DFT results

cubic CdTe(100) deposited on tetragonal Ba$_2$ZnN$_2$(001) by r2SCAN+rVV10 => work of separation (WoS) 0.852 J/m^2, shortest nearest-neighbor distance across the interface 2.13 Å, interfacial dipole 2.62 eV
hexagonal Au1 Sm1 Sn1 in P6$_3$mc, #186, conduction-band electrons by hybrid DFT (HSE06) => thermopower S with 1e+18 carriers/cm³ at 600 K -18 μV/K, thermopower S with 1e+19 carriers/cm³ at 600 K -19 μV/K, thermopower S with 1e+20 carriers/cm³ at 600 K -26 μV/K, thermopower S with 1e+21 carriers/cm³ at 600 K -48 μV/K